DFT results

r²SCAN+rVV10 run on GaB₄As₅ (I4̄) finished: magnetic moment = 0.00 μB/formula unit
r²SCAN+rVV10 run on Mn2Fe2Ni (I4mm) (remark: another spin order may be lower) finished: magnetic moment = 14.08 μB/formula unit
PBEsol run on L11 PtCo (R3̄m) finished: total spin moment per formula unit = 2.15 μB
r²SCAN+rVV10 run on EuCaSb (I4/mmm) finished: magnetic moment per formula unit = 0.00 μB
r2SCAN run on Zn₂Rb₂O₃ (P2₁/c) finished: total magnetic moment per formula unit = 0.00 μB
r²SCAN+rVV10 run on FeZrSb (P6₃mc) (remark: other calculations of this phase find no net moment) finished: magnetic moment = 1.53 μB/formula unit
HSE06 run on Co₃Cs₄F₁₀ (Cmce) finished: magnetic moment = 0.00 μB per formula unit
r²SCAN+D3(BJ) run on VHf₂Te₆ (C2/m) (remark: other calculations of this phase find no net moment) finished: total spin moment = 1.65 μB/formula unit
r2SCAN run on MgFeInS4 (P3m1) finished: total magnetization per formula unit = 0.00 Bohr magnetons
r2SCAN run on NiGe (nickel monogermanide) (P6₃/mmc) finished: magnetic moment = 0.00 μB/formula unit
r2SCAN run on PrLiO₂ (I4/mcm) (remark: 4f moments left out) finished: total spin moment = 0.00 μB/formula unit
HSE06 run on MnVSe₅ (P2₁/m) (remark: another spin order may be lower) finished: total spin moment per formula unit = 4.00 μB
r2SCAN run on Fe₅MgO₈ (Imm2) (remark: another spin order may be lower) finished: magnetic moment = 4.40 μB/formula unit
r²SCAN+D4 run on TiOBr₂ (titanium oxydibromide) (Imm2) finished: total spin moment = 0.00 μB/formula unit
HSE06 run on CrTi₄N₄ (I4/m) (remark: another spin order may be lower) finished: total spin moment = 2.20 μB per formula unit
r2SCAN run on Ir4YBiO12 (C2/m) (remark: another spin order may be lower) finished: total magnetic moment = 4.90 μB per formula unit